DFT results

With r2SCAN, harmonic, we obtain for Sr₂AlSbO₆ (R-3, no. 148) (element: Sb) a first phonon band gap edge ratio from r2SCAN (upper/lower, 1 when there is no gap) of 1.02, a phonon zero-point energy computed with the r2SCAN functional of 64.7 meV per atom, a S_vib(298 K, r2SCAN) of 200 J/(mol K), an average vibrational frequency of Sb (r2SCAN) of 262 cm⁻¹ and an average force constant of the Sb atoms from the r2SCAN meta-GGA of 651 N/m. With r2SCAN, harmonic, we obtain for ScVGeH (I4/mmm, no. 139) a first phonon band gap edge ratio from r2SCAN (upper/lower, 1 when there is no gap) of 2.98, a phonon zero-point energy computed with the r2SCAN functional of 75.9 meV per atom and a S_vib(298 K, r2SCAN) of 80.4 J/(mol K). With harmonic phonons (r2SCAN, with PBEsol's Born charges), we obtain for K₂LiCuF₆ (Fm-3m, no. 225) a first phonon band gap edge ratio from r2SCAN (upper/lower, 1 when there is no gap) of 1.07, a phonon zero-point energy computed with the r2SCAN functional of 46.8 meV per atom, a S_vib(298 K, r2SCAN) of 251 J/(mol K) and a constant-volume heat capacity at 298 K (r2SCAN, harmonic approximation) of 217 J/(mol K). With harmonic phonons (r2SCAN, with PBE+U's Born charges), we obtain for LiCrF₄ (Cmmm, no. 65) a first phonon band gap edge ratio from r2SCAN (upper/lower, 1 when there is no gap) of 1, a phonon zero-point energy computed with the r2SCAN functional of 61.5 meV per atom, a S_vib(298 K, r2SCAN) of 116.4 J/(mol K) and a constant-volume heat capacity at 298 K (r2SCAN, harmonic approximation) of 118.8 J/(mol K). With r2SCAN, harmonic, we obtain for BaIn₂Al₂ (I4/mmm, no. 139) a first phonon band gap edge ratio from r2SCAN (upper/lower, 1 when there is no gap) of 1.66, a phonon zero-point energy computed with the r2SCAN functional of 26.5 meV per atom and a S_vib(298 K, r2SCAN) of 194.5 J/(mol K). Calculations on RhO(OH) (Pmn2₁, no. 31) with r2SCAN+rVV10, harmonic yield a first phonon band gap edge ratio from r2SCAN (upper/lower, 1 when there is no gap) of 1.05, a phonon zero-point energy computed with the r2SCAN functional of 129.4 meV per atom, a S_vib(298 K, r2SCAN) of 42.8 J/(mol K) and a constant-volume heat capacity at 298 K (r2SCAN, harmonic approximation) of 53.2 J/(mol K). With r2SCAN, harmonic, we obtain for cubic ReO₃ (at: M) a first phonon band gap edge ratio from r2SCAN (upper/lower, 1 when there is no gap) of 1.25, a phonon zero-point energy computed with the r2SCAN functional of 77.7 meV per atom, a S_vib(298 K, r2SCAN) of 65.6 J/(mol K) and a DFT-r2SCAN lowest phonon wavenumber at q = M (negative for an imaginary mode) of 48 cm⁻¹. When it is measured, the standard entropy is 69.3 J/(mol K) (298 K). Calculations on Rb₂LiGaF₆ (Fm-3m, no. 225) with r2SCAN, harmonic yield a first phonon band gap edge ratio from r2SCAN (upper/lower, 1 when there is no gap) of 1.05, a phonon zero-point energy computed with the r2SCAN functional of 43.6 meV per atom, a S_vib(298 K, r2SCAN) of 276 J/(mol K) and a constant-volume heat capacity at 298 K (r2SCAN, harmonic approximation) of 220 J/(mol K).